Computed values

BaPd2S4 (space group P21/m), Ba vacancy, in the growth that favours it most by r²SCAN with HSE06 band edges (remark: further charges may be stable) => formation energy ΔE<sub>f</sub> with the Fermi level at the center of the bandgap 1.51 eV
Tb3CuSnS7 (space group P63), S vacancy, site 6c at 0.08 0.56 0.26, in the growth that favours it most by r²SCAN with HSE06 band edges (remark: further charges may be stable) => formation energy ΔE<sub>f</sub> with the Fermi level at the center of the bandgap 1.24 eV
CuZn<sub>3</sub>InS<sub>5</sub> (space group P1), missing S atom (v<sub>S</sub>), site 1a at 0.37 0.2 0.4, in the growth that favours it most by r²SCAN with HSE06 band edges (remark: further charges may be stable) => formation energy ΔE<sub>f</sub> with the Fermi level at the center of the bandgap 2.48 eV
ordered InAs<sub>0.25</sub>P<sub>0.75</sub> (space group P-43m), O on the P site (O<sub>P</sub>), in the growth that favours it most by r²SCAN+rVV10 with HSE06 band edges => formation energy ΔE<sub>f</sub> with the Fermi level at the center of the bandgap 1.50 eV
La<sub>3</sub>Cu<sub>3</sub>Bi<sub>4</sub> (space group I-43d), antisite Cu on the La sublattice (Cu<sub>La</sub>), in the growth that favours it most by r²SCAN+rVV10 with HSE06 band edges (remark: further charges may be stable) => formation energy ΔE<sub>f</sub> with the Fermi level at the center of the bandgap 2.24 eV
YBiO<sub>4</sub> (space group P2/c), Mg on the Y site (Mg<sub>Y</sub>), in equilibrium with the phases into which the crystal would decompose by r²SCAN with HSE06 band edges (remark: further charges may be stable) => formation energy ΔE<sub>f</sub> with the Fermi level at the center of the bandgap 2.15 eV
10H-ZnS (space group P63mc), interstitial H, in the growth that favours it most by r²SCAN with HSE06 band edges => formation energy ΔE<sub>f</sub> with the Fermi level at the center of the bandgap 2.09 eV
Mg2SnSiP4 (space group I-4), P vacancy, in the growth that favours it most by r²SCAN with HSE06 band edges => formation energy ΔE<sub>f</sub> with the Fermi level at the center of the bandgap 2.33 eV
Li<sub>2</sub>Pt(IO<sub>3</sub>)<sub>6</sub> (space group P3), antisite Pt on the Li sublattice (Pt<sub>Li</sub>), site 1b at 1/3 2/3 0.45, in equilibrium with the phases into which the crystal would decompose by r²SCAN with HSE06 band edges (remark: further charges may be stable) => formation energy ΔE<sub>f</sub> with the Fermi level at the center of the bandgap 2.51 eV
epsilon-Bi<sub>2</sub>O<sub>3</sub> (space group Pccn), Li in an interstitial position (Li<sub>i</sub>), in the growth that favours it most by r²SCAN with HSE06 band edges => formation energy ΔE<sub>f</sub> with the Fermi level at the center of the bandgap 0.19 eV
2-MnP4 (space group P-1), N on P's site, site 2i at 0.4 0.3 0.96, in the growth that favours it most by r²SCAN with HSE06 band edges => formation energy ΔE<sub>f</sub> with the Fermi level at the center of the bandgap 2.29 eV
GeS (space group P2<sub>1</sub>/m), Ga on the Ge site (Ga<sub>Ge</sub>), in the growth that favours it most by r²SCAN+rVV10 with HSE06 band edges (remark: The perfect crystal gains by a distortion that a defect or a carrier set off in another calculation, so it is probably unstable at 0 K, and these numbers are for the undistorted form) => formation energy ΔE<sub>f</sub> with the Fermi level at the center of the bandgap 0.70 eV